Compound; Space group; System; Functional; Remark; S (300 K, doping 1e+18 cm⁻³) [μV/K]; S (300 K, doping 1e+19 cm⁻³) [μV/K]; S (300 K, doping 1e+20 cm⁻³) [μV/K]; S (300 K, doping 1e+21 cm⁻³) [μV/K]
ZnZrNb2O8; P2; electrons; HSE06 with spin–orbit coupling; -; -676; -478; -284; -119
osmium digermanide; No. 12; p-type carriers; HSE06 with spin–orbit coupling; -; 380; 295; 134; 44
C14H6AgN7O3; Cm; holes; HSE06 with spin–orbit coupling; -; 687; 489; 288; 71
Al2GeTe4; No. 82; p-type carriers; r2SCAN with spin–orbit coupling; The undoped crystal's own electrons and holes change the coefficient by 10 μV/K or more up to 10¹⁸ per cm³ at 600 K and up to 10¹⁹ at 900 K, and the second set's often at heavier doping and lower temperature too. Those values hang on the gap, and on giving electrons and holes the same relaxation time. r2SCAN usually makes a gap too narrow. HSE06 gives these bands a gap of 0.88 eV; 582; 384; 192; 41
potassium silver antimonide (K2AgSb); No. 63; p-type carriers; HSE06 with spin–orbit coupling; -; 604; 409; 238; 134
lithium phosphide (LiP5); No. 33; p-type carriers; r2SCAN with spin–orbit coupling; -; 561; 364; 177; 50
Cs4Mg3H10; Cmce; electrons; HSE06 with spin–orbit coupling; -; -480; -286; -121; -39
α-tristrontium phosphate; -; p-type carriers; r2SCAN with spin–orbit coupling; -; 698; 500; 305; 129